Computed values

Within DFT (r2SCAN), brenkite (Ca₂(CO₃)F₂) is found to have a bulk modulus B0 of 81 GPa.
Within r2SCAN+rVV10, C₁₆H₁₂CuN₄O₄ [C2/c] is found to have a bulk modulus B0 of 11 GPa.
C13H16AgBrN2 [P-1] was studied in r2SCAN+rVV10, where its bulk modulus B0 equals 10 GPa.
Within DFT (r2SCAN), Y₃In₂ intermetallic [P4/mbm] is found to have a bulk modulus B0 of 60 GPa.
MnRh₃In₂ intermetallic [P3̄m1] was studied in DFT (r2SCAN), where its bulk modulus B0 equals 173 GPa.
scheelite-type samarium orthoarsenate was studied in DFT (r2SCAN), where its bulk modulus B0 equals 155 GPa.
Ti₆CoNi intermetallic [I4/mmm] was studied in DFT (r2SCAN), where its bulk modulus B0 equals 127 GPa.
Within DFT (r2SCAN), Pt5Cu3 [R-3m] is found to have a bulk modulus B0 of 233 GPa.
Within DFT (r2SCAN), ScHf2 [C2/c] is found to have a bulk modulus B0 of 90 GPa.
CuInSnSe₄ (copper indium tin selenide) [I4̄] was studied in r2SCAN+rVV10, where its bulk modulus B0 equals 37 GPa.
Within r2SCAN+rVV10, Sn4AsSe3 [I4/mmm] is found to have a bulk modulus B0 of 60 GPa.
Within DFT (r2SCAN), Y₈Te (yttrium telluride) [P6̄2m] is found to have a bulk modulus B0 of 44 GPa.
Within r2SCAN+rVV10, La₃HfBi₅ intermetallic [P6₃/mcm] is found to have a bulk modulus B0 of 61 GPa.
Sr3GeO5 [P4/ncc] was studied in DFT (r2SCAN), where its bulk modulus B0 equals 54 GPa.
Within r2SCAN+rVV10, CsLaHgTe₃ (cesium lanthanum mercury telluride) [Cmcm] is found to have a bulk modulus B0 of 20 GPa.
Within r2SCAN+U, K₁₀Co₄O₉ (potassium cobalt oxide) [P1] is found to have a bulk modulus B0 of 37 GPa.
Within DFT (r2SCAN), NiUS3 [Pnma] is found to have a bulk modulus B0 of 79 GPa.
Ni8RhTe8 [Fm-3m] was studied in DFT (r2SCAN), where its bulk modulus B0 equals 90 GPa.
Within DFT (r2SCAN), BaCu₅GaP₂ (barium copper gallium phosphide) [P4/mmm] is found to have a bulk modulus B0 of 85 GPa.
Ru5InSi4 [P4/mmm] was studied in DFT (r2SCAN), where its bulk modulus B0 equals 238 GPa.
CaPt₂Zn₅ intermetallic [Immm] was studied in DFT (r2SCAN), where its bulk modulus B0 equals 75 GPa.
Within DFT-PBEsol, FrLiHgSe₂ (francium lithium mercury selenide) [I4̄m2] is found to have a bulk modulus B0 of 25 GPa.
Within r2SCAN+rVV10, ordered SrTe₀.₅S₀.₅ [R3̄m] is found to have a bulk modulus B0 of 44 GPa.
SrMnPdAs₂ (strontium manganese palladium arsenide) [I4̄m2] was studied in DFT (r2SCAN), where its bulk modulus B0 equals 61 GPa.